Calculated properties

| Formula | Symmetry | Case | Method | Remark | Calculated energy gap [eV] | measured |
|---|---|---|---|---|---|---|
| Li₅SbO₅ | #12 | - | HSE06 hybrid DFT | - | 5.0 | - |
| PbZr₃ | #194 | - | HSE06 hybrid DFT | - | 0.0 | PbZr3 (A15, Pm-3n): band gap = 0 eV (a metal, no gap) |
| AuTi₃ | #139 | in the Ti₃Cu lattice | HISS | - | 0.0 | unstrained AuTi3 (A15, Pm-3n): band gap = 0 eV (a metal, no gap) |
| Cu₃Li₄RbCl₁₂ | #204 | - | r2SCAN meta-GGA | - | 0.0 | - |
| Cr2Te2ICl | Pmm2 | - | HSE06 hybrid DFT | - | 0.0 | - |
| NiPtBa₂S₆ | #225 | - | PBEsol+DMFT | - | 0.0 | - |
| AlZnMg | #74 | - | DFT (PBEsol) | - | 0.0 | - |
| Lu₀.₃₅Bi₀.₆₅VO₄ | #88 | configurationally random alloy | HSE06 hybrid DFT | - | 3.5 | - |
| Ga₆In₂Se₇S | #156 | - | rVV10 | - | 0.2 | - |
| CrVO4-type vanadium(III) orthophosphate | #63 | - | HSE06 hybrid DFT | - | 3.2 | - |
| V2Mn4GeSi | P4/mmm | P4/mmm order with 100% unlike pairs | DFT (PBEsol) | - | 0.0 | - |
| rock-salt MgSe | Fm-3m | - | HSE06 hybrid DFT | - | 2.7 | MgSe (zinc blende, F-43m): band gap = 4.05 eV (300 K) |
| Ir₂UGe₂(100) surface | #129 | 6.2 Å thick | DFT-LDA | not the ground state | 0.0 | - |
| MgPtB₂O₆ | #148 | - | HSE06 hybrid DFT | - | 4.1 | - |
| RhVSb | #216 | - | optPBE-vdW | - | 0.0 | - |
| GaFe₄Zr | #216 | - | r2SCAN meta-GGA | - | 0.0 | - |